With r²SCAN, we obtain for trigonal Mg$_2$ZnAs$_2$ [P3m1, no. 156] an electronic permittivity of 10.83, a lowest optical vibration at Γ of 93 cm⁻¹, a highest vibration at Γ, with the longitudinal shift of 317 cm⁻¹ and a mean frequency of the polar vibrations of 140 cm⁻¹. With GGA-PBEsol, we obtain for tetragonal MnFe$_2$Pt$_2$Ni$_5$ [P4mm, no. 99] (-2.4% axial strain in the [001] direction) a density of states within about 0.2 eV of the Fermi level of 1.303 states/eV per atom, a spin polarisation near the Fermi level of -38.76 %, a largest spin moment on one atom of 3.282 μB, an energy relative to the unstrained cell of 2.391 meV/atom and a uniaxial stress, positive in tension of -2.246 GPa. With PBEsol, with the gap widened to HSE06's, we obtain for CuPN2 [I-42d] an electronic permittivity with the gap widened to HSE06's of 5.6 and a static permittivity with the gap widened to HSE06's of 10.3. Calculations on orthorhombic Cd$_2$PdO$_4$ [Pbam, no. 55] with r²SCAN yield a distance to the next valence band of 0.37 eV. Calculations on a (113)-oriented surface of orthorhombic Ag$_2$CdSiTe$_2$Se$_2$ [Fmm2, no. 42] (Ag termination above Se, from the bulk band edges) with HSE yield a surface electron affinity of 4.55 eV. Calculations on triclinic MgCrP$_2$O$_7$ [P-1, no. 2] with r²SCAN+U yield a bulk modulus of 66 GPa. With r²SCAN+rVV10, we obtain for Fd-3m Ge(100) on P4mm PbTiO3(100) a work of separation of 1.50 J/m², a shortest distance across of 1.97 Å and an interface dipole of 0.63 eV. Calculations on rhombohedral Ba$_3$Rh$_7$B$_2$ [R-3m, no. 166] with r²SCAN yield a plasma frequency of 3.40 eV, a rms Fermi velocity of 4.01 ×10⁵ m/s, a resistivity times mean free path of 17.7 ×10⁻¹⁶ Ω m², a lowest plasma frequency of 2.86 eV, a highest plasma frequency of 4.27 eV and a resistivity times mean free path along best axis of 11.1 ×10⁻¹⁶ Ω m².